Calculated properties

Li2Sn2S3 (space group R-3m, rhombohedral) by HSE06 hybrid DFT → unit cell volume (hexagonal axes) 441.8 Å³, number of atoms in the cell 21
inverse spinel copper ferrite (space group Imma, orthorhombic) by r2SCAN0 → volume of the conventional unit cell 290.9 Å³, number of formula units Z 4
TlMgMnBr5 (space group C2/c) by r2SCAN+U+rVV10 → conventional cell volume (Z = 4) 981.4 Å³, volume per atom 30.67 Å³
MnCo5Pd2 (space group I4/mmm, tetragonal) by HSE06 hybrid DFT → unit cell volume 212.1 Å³, number of formula units Z 2, volume per atom 13.26 Å³
Y3Pt4 (space group R-3, rhombohedral) by r2SCAN meta-GGA → conventional cell volume (hexagonal axes, 42 atoms) 861.1 Å³
Ta6C5 (space group C2/m) by DFT (PBEsol) → cell volume V 259.5 Å³, number of atoms in the cell 22
GaAl4As5 (space group Cm, monoclinic) by MACE-MPA-0 (machine-learned potential) → unit cell volume 468.9 Å³, number of formula units Z 2
Zr2MoIn (space group P4/mmm) by DFT (PBEsol) → unit-cell volume 79.24 Å³, number of atoms in the cell 4, volume per atom 19.81 Å³